[DFT-r2SCAN] Al20Cr2Y [Fd-3m, #227]: volume of the unit cell = 2955 Å³, number of atoms in the cell = 184